MnV2O6 (C2/m, No. 12)
functional: PBE
unit-cell volume: 245.3 Å³
number of formula units Z: 2

Cs2LiYI6 (Fm-3m)
functional: HSE06
cell volume (Z = 4): 1743 Å³

K2C2O4 (Pbam, No. 55)
functional: r²SCAN
unit cell volume: 226.6 Å³
number of atoms in the cell: 16

HfTi4Cu (P4/mmm, No. 123)
functional: r²SCAN
unit cell volume: 102.5 Å³
number of formula units Z: 1
volume per atom: 17.09 Å³

Sr2Zn4InSi3 (P-4m2, No. 115)
functional: r²SCAN
unit cell volume: 201.1 Å³
number of atoms in the cell: 10

TiNbO4 (I-4m2, No. 119)
functional: PET-OMat-S (machine-learned potential)
conventional cell volume (12 atoms): 154.4 Å³

LuCuO3 (Pnma, No. 62)
functional: PBEsol
unit cell volume: 213.7 Å³
number of formula units Z: 4
volume per atom: 10.69 Å³

Ag3La2GaO6 (C2/m, No. 12)
functional: r²SCAN
volume of the unit cell: 398.7 Å³
number of atoms in the cell: 24

Ba2CuNiO4 (I-42m, No. 121)
functional: PBE
conventional cell volume: 244.0 Å³
number of atoms in the cell: 16

Y2Sc2BiTe3 (Cmmm)
functional: PET-MAD-S 1.6 (machine-learned potential)
volume of the unit cell (16 atoms): 448.1 Å³
volume per atom: 28.01 Å³

TaCl5 (C2/m, No. 12)
functional: MS2
unit cell volume: 2200 Å³
number of formula units Z: 12

elpasolite Cs2LiLaBr6 (Fm-3m, No. 225)
functional: r²SCAN
unit cell volume (Z = 4): 1451 Å³

TiMoN2 (P-3m1, No. 164)
functional: PBEsol
conventional cell volume (4 atoms): 38.41 Å³

Ba2LaAu (P4mm, No. 99)
functional: PBEsol
cell volume: 156.7 Å³
number of atoms in the cell: 4

TiSi4C5 (P3m1)
functional: PBEsol
volume of the conventional unit cell: 108.2 Å³
number of formula units Z: 1

Ag16ZnBe7Ge8S32 (I-4)
functional: r²SCANh
unit cell volume: 2552 Å³
number of formula units Z: 2

ordered W0.125Mo0.875N (Cm, No. 8)
functional: PBE
cell volume: 324.0 Å³
number of atoms in the cell: 32

In4BiSb3 (I4mm, No. 107)
functional: r²SCAN
remark: doubtful: it relaxed to a cell whose proportions differ from the given one's by over 8%
unit-cell volume (16 atoms): 487.6 Å³

Ti2InN MAX phase
functional: r²SCAN
unit cell volume: 114.5 Å³
number of atoms in the cell: 8

BeHgGe2As4 (Fmm2, No. 42)
functional: PET-OMAD-S (machine-learned potential)
cell volume: 707.2 Å³
number of atoms in the cell: 32
volume per atom: 22.10 Å³

ordered Cs0.5Rb0.5 (P4/mmm, No. 123)
functional: PBE
cell volume (2 atoms): 206.2 Å³

ZrTi4S10 (P-3m1, No. 164)
functional: r²SCAN+D3(BJ)
volume of the conventional unit cell: 297.1 Å³
number of formula units Z: 1

Rb2ZrClI5 (I4mm)
functional: r²SCAN+rVV10+SOC
unit cell volume: 725.5 Å³
number of atoms in the cell: 18
volume per atom: 40.31 Å³

Sr4AuIn3 (Pmm2, No. 25)
functional: vdW-DF2
unit cell volume: 291.4 Å³
number of formula units Z: 1

ScInN2 (P4/mmm, No. 123)
functional: WC
unit cell volume: 48.38 Å³
number of formula units Z: 1

ordered PbSbO2I0.5Cl0.5 (Amm2, No. 38)
functional: HSE06
volume of the conventional unit cell (20 atoms): 422.8 Å³

InAu2N (P4/mmm, No. 123)
functional: LDA
cell volume V: 86.59 Å³
number of formula units Z: 1

Ti3VIr2 (Pmmm)
functional: r²SCAN
unit cell volume: 89.70 Å³
number of formula units Z: 1
volume per atom: 14.95 Å³

A15 Mo3Al (Pm-3n, No. 223)
functional: r²SCAN
cell volume V (8 atoms): 121.0 Å³

La2WO6 (C2/m)
functional: PET-OMat-S (machine-learned potential)
unit cell volume: 541.4 Å³
number of atoms in the cell: 36
volume per atom: 15.04 Å³

K3Ni2SbO6 (C2/m, No. 12)
functional: r²SCAN+U
conventional cell volume (24 atoms): 307.0 Å³
volume per atom: 12.79 Å³

rocksalt LaS (Fm-3m, No. 225)
functional: MACE-MPA-0 (a learned potential that was trained on PBE), at its own relaxed structure and not DFT's
unit cell volume (Z = 4): 203.0 Å³
volume per atom: 25.38 Å³